Q: What does PET-OMAD-S (machine-learned potential) give for LaRhGe3 [I4mm]?
A: The unit cell volume is 192.8 Å³ and the number of atoms in the cell is 10.

Q: What does EAM (force field) give for TiCo4Al3 [I4/mmm]?
A: The unit cell volume is 215.3 Å³ and the number of atoms in the cell is 16.

Task: estimate the r²SCAN+D3(BJ) result for zinc-blende BeS [F-43m].
Answer: unit cell volume 114.3 Å³ and number of formula units Z 4

Task: estimate the PBE result for HfO2 [Pca21].
Answer: unit cell volume (Z = 4) 136.7 Å³

Task: estimate the r2SCAN result for Ca2GeAs2 [Cmc21].
Answer: unit cell volume 486.8 Å³ and number of atoms in the cell 20

Q: What does MACE-MPA-0 (machine-learned potential) give for CoPt2Ni [C2/m]?
A: The unit cell volume is 109.6 Å³ and the number of atoms in the cell is 8.

Task: estimate the r2SCAN result for LiTa2O6 [Cmmm].
Answer: unit cell volume (36 atoms) 435.2 Å³

Task: estimate the r2SCAN result for MgCdCo2Ni2In2 [P-4m2] (remark: doubtful).
Answer: unit cell volume 119.5 Å³ and number of atoms in the cell 8

Task: estimate the r²SCAN+rVV10 result for Tl2Se3Cl2 [C2].
Answer: unit cell volume (14 atoms) 414.0 Å³

Task: estimate the PBE result for SnSi11 [Cm].
Answer: unit cell volume (24 atoms) 516.3 Å³

Q: What does optB88-vdW give for RhAl3 [C2/c] (remark: doubtful: it relaxed to a cell whose proportions differ from the given one's by over 8%)?
A: The unit cell volume is 245.1 Å³ and the number of atoms in the cell is 16.

Task: estimate the PBEsol result for ZrTiSi4 [F222].
Answer: unit cell volume 362.1 Å³, number of formula units Z 4 and volume per atom 15.09 Å³

Task: estimate the EAM (force field) result for ZrNi2 [Fd-3m].
Answer: unit cell volume 321.8 Å³ and number of atoms in the cell 24

Q: What does r²SCAN+rVV10 give for β-CdC2O4?
A: The unit cell volume is 160.0 Å³ and the number of atoms in the cell is 14.

Q: What does PBEsol give for Cu2HgSiS4 [I-42m]?
A: The unit cell volume (16 atoms) is 300.1 Å³.

Task: estimate the r²SCAN+U result for KTiO2 [I-42d].
Answer: unit cell volume (16 atoms) 253.6 Å³